Ag2HgGeTe4 (#82); r2SCAN+rVV10; conventional cell volume (Z = 2): 507.0 Å³
MgBe2H6 (#5); HSE06; volume of the unit cell: 212.9 Å³; number of formula units Z: 2
WMoN2 (#194); r2SCAN; cell volume V: 80.27 Å³; number of formula units Z: 2
NbV2Mo3 (C2/m); PET-OMAD-S (machine-learned potential); volume of the conventional unit cell (Z = 2): 178.3 Å³
NaAlCrF6 (Pc); PBEsol; volume of the conventional unit cell (Z = 2): 212.6 Å³; volume per atom: 11.81 Å³
CaPbZr2O6 (#123); MACE-MPA-0 (machine-learned potential); cell volume (Z = 1): 146.4 Å³; volume per atom: 14.64 Å³
Sc3BiSe2 (#71); r2SCAN; cell volume V: 272.4 Å³; number of atoms in the cell: 12
FeGe2 (I4/mcm); vdW-DF-cx; unit-cell volume (12 atoms): 166.6 Å³
Li2CrSe2 (#115); PBEsol; volume of the conventional unit cell: 102.1 Å³; number of atoms in the cell: 5
AgInTeS (#24); r2SCAN+rVV10; cell volume V (16 atoms): 454.2 Å³
CsRb3PbCl6 (#167); PBE; cell volume (hexagonal axes): 2417 Å³; number of atoms in the cell: 66
tetragonal BaPbO3 (#140); r2SCAN+rVV10; unit-cell volume (Z = 4): 313.0 Å³